Simulation summary

Formula	Symmetry	Method	Remark	Result
W2HfS8	#164	PET-OMAD-S+D3(BJ) (machine-learned potential)	doubtful: it relaxed to a cell whose proportions differ from the given one's by over 8%	cell volume V 255.0 Å³; number of formula units Z 1
tetragonal calcium chloride	-	DFT (LDA)	-	cell volume V 160.5 Å³; number of atoms in the cell 6
Ru6Bi4O19	#1	DFT-r2SCAN	-	cell volume V (Z = 1) 362.2 Å³
Mn4CP	I422	DFT-HSE06	doubtful: it relaxed to a cell whose proportions differ from the given one's by over 8%	cell volume V 146.4 Å³; number of formula units Z 2
calcium magnesium nitride	#164	r2SCAN+rVV10	-	cell volume V (Z = 1) 64.90 Å³
CsDySe2	#166	DFT-PBEsol	-	cell volume V (hexagonal axes, Z = 3) 375.7 Å³
beryllium sulfide	#4	DFT-r2SCAN	-	cell volume V (Z = 40) 1224 Å³; volume per atom 15.30 Å³
Hg2GeO4	#70	r2SCAN+D3(BJ)	-	cell volume V 811.3 Å³; number of formula units Z 8; volume per atom 14.49 Å³
CaMn2N2	P-3m1	r2SCAN+rVV10	-	cell volume V 62.40 Å³; number of atoms in the cell 5
Al4Fe3Mn2	#164	DFT-r2SCAN	-	cell volume V (Z = 1) 117.5 Å³
CrWTa4	#123	DFT-PBEsol	-	cell volume V (6 atoms) 97.29 Å³; volume per atom 16.22 Å³
RuNiGeSi	P4mm	MACE-MPA-0 (machine-learned potential)	-	cell volume V 50.64 Å³; number of formula units Z 1
SrTiPt2	Cmmm	PET-OMat-S (machine-learned potential)	-	cell volume V 161.4 Å³; number of atoms in the cell 8
CdFr2H4	#139	SOGGA	-	cell volume V 277.8 Å³; number of formula units Z 2
ordered Zr0.25Ti0.75S2	#115	DFT (LDA)	-	cell volume V 229.8 Å³; number of atoms in the cell 12
Sn3Ge5	#156	PET-OMat-S (machine-learned potential)	-	cell volume V 228.2 Å³; number of formula units Z 1